Simulation summary

lithium bismuthate in R3c by r²SCAN → volume of the unit cell (hexagonal axes) 350.5 Å³, number of formula units Z 6, volume per atom 11.68 Å³
SnCdTe2 in R-3m by GGA-PBEsol → volume of the unit cell (hexagonal axes) 344.2 Å³, number of atoms in the cell 12
HfNb3PdIn in P1 by r²SCAN → volume of the unit cell (Z = 2) 220.5 Å³
KBr·H2O in Pmma by r2SCAN+rVV10 → volume of the unit cell 201.7 Å³, number of atoms in the cell 10, volume per atom 20.17 Å³